DFT results

Formula  Space group  Method  Result
SrAl2ThO6  I-42m  r²SCAN  unit cell volume (20 atoms) 214.6 Å³; volume per atom 10.73 Å³
Sc3Au  Pm-3n  PET-OMat-S (machine-learned potential)  unit cell volume (8 atoms) 168.8 Å³
indium bismuth selenide In₂BiSe  #123  GAM  unit cell volume (4 atoms) 128.9 Å³; volume per atom 32.22 Å³
In2S3  R-3c  MACE-MPA-0 (machine-learned potential)  unit cell volume (hexagonal axes) 678.9 Å³; number of atoms in the cell 30
Ca2SF2  I4/mmm  HSE06  unit cell volume (10 atoms) 166.8 Å³
YScGa intermetallic  #62  r²SCAN  unit cell volume (Z = 4) 284.8 Å³
AgZn₂AlS₂O₂  #42  GGA-PBEsol  unit cell volume 500.1 Å³; number of atoms in the cell 32
Lu₆MnBi₂ intermetallic  #189  r²SCAN  unit cell volume 239.3 Å³; number of formula units Z 1
ZrCuSi2  P4/nmm  r2SCAN+rVV10  unit cell volume 122.8 Å³; number of atoms in the cell 8
Ga₁₅BN₁₆  #156  r2SCANh  unit cell volume 348.8 Å³; number of atoms in the cell 32
zirconium sulfide Zr₃S  #167  GGA-PBEsol  unit cell volume (hexagonal axes, 24 atoms) 505.8 Å³
CaBi₅ intermetallic  #65  r2SCAN+rVV10  unit cell volume 370.0 Å³; number of formula units Z 2; volume per atom 30.83 Å³